DFT results

We ran PBEsol on LaPt4Zn (P-6m2) and found that its N(E) within ~0.2 eV of EF is 0.681 states/eV per atom, its G_VRH is 59.50 GPa, its VRH-averaged elastic modulus E is 160.7 GPa, its elastic stiffness constant C11 is 273.2 GPa, its elastic stiffness constant C12 is 131.5 GPa and its elastic stiffness constant C13 is 119.3 GPa.
We ran HSE06 on tetragonal CrPt4Zn (P4/mmm) (remark: not the ground state) and found that its N(E) within ~0.2 eV of EF is 0.361 states/eV per atom, its electron spin polarization in an energy window around EF is 14.67 % and its largest single-site spin moment (m_max) is 3.238 μB.
When a (110)-oriented tetragonal LaHfRh2 surface (P4/mmm) (6.9 Å thick) is calculated with r2SCAN, the N(E) within ~0.2 eV of EF is 0.689 states/eV per atom.
When cubic AgAu4Sn (F-43m) is calculated with LDA, the N(E) within ~0.2 eV of EF is 0.562 states/eV per atom.
When orthorhombic NiCuIn (Amm2) is calculated with OFR2, the N(E) within ~0.2 eV of EF is 0.432 states/eV per atom.
We ran PBEsol on cubic Pd7Zn (Fm-3m) (at the lattice parameters of Au7Zn) and found that its N(E) within ~0.2 eV of EF is 1.771 states/eV per atom.
We ran rev-vdW-DF2 on tetragonal Li2In (I4/mmm) (at the lattice parameters of Mg2In) and found that its N(E) within ~0.2 eV of EF is 0.358 states/eV per atom.
We ran r2SCAN+rVV10 on tetragonal ordered Ba0.5Sr0.5TaO3 (P4/mmm) and found that its N(E) within ~0.2 eV of EF is 0.244 states/eV per atom.
We ran PBEsol on B1 InP (ε_biax = +1% in the (110) plane) and found that its N(E) within ~0.2 eV of EF is 0.537 states/eV per atom, its Fermi velocity averaged over the Fermi surface is 7.393 10⁵ m/s, its ΔE vs. the undeformed cell is 2.055 meV atom⁻¹ and its mean in-plane normal stress in the tension-positive convention is 1.553 GPa.
We ran AM05 on tetragonal HfCuAl (P4/nmm) (at the lattice parameters of HfCuSn) and found that its N(E) within ~0.2 eV of EF is 0.740 states/eV per atom.
We ran optB88-vdW on cubic ScIr2In (Fm-3m) and found that its N(E) within ~0.2 eV of EF is 0.266 states/eV per atom and its Fermi velocity averaged over the Fermi surface is 3.787 10⁵ m/s.
We ran r2SCAN on cubic AuCuSb (F-43m) and found that its N(E) within ~0.2 eV of EF is 0.333 states/eV per atom and its Fermi velocity averaged over the Fermi surface is 9.651 10⁵ m/s.
When orthorhombic NaCa2Ga4 (Immm) (ε_biax = -1.5% in the (100) plane) is calculated with vdW-DF-cx, the N(E) within ~0.2 eV of EF is 0.481 states/eV per atom.
We ran HSE06 on a (110)-oriented tetragonal La4CuZn surface (P4/mmm) (5.2 Å thick) and found that its N(E) within ~0.2 eV of EF is 0.885 states/eV per atom.
When LaAg2Al2 (I4/mmm) is calculated with r2SCAN, the N(E) within ~0.2 eV of EF is 0.556 states/eV per atom.
When tetragonal Pt5AgSi (P4/mmm) is calculated with HISS+SOC, the N(E) within ~0.2 eV of EF is 0.487 states/eV per atom.